[r2SCAN] YSi2 (Cmmm): average interband ε_2 from 800 to 2500 nm = 44.9, ⟨σ_abs⟩/V over the 700–1350 nm band for a small sphere in H₂O = 4.0 μm² per μm³, ⟨σ_abs⟩/V over the 400–700 nm band for a small sphere in H₂O = 14.2 μm² per μm³
[r2SCAN] Ba10Ge7O3 (P-6m2): average interband ε_2 from 800 to 2500 nm = 10.0, ⟨σ_abs⟩/V over the 700–1350 nm band for a small sphere in H₂O = 6.6 μm² per μm³, ⟨σ_abs⟩/V over the 400–700 nm band for a small sphere in H₂O = 13.6 μm² per μm³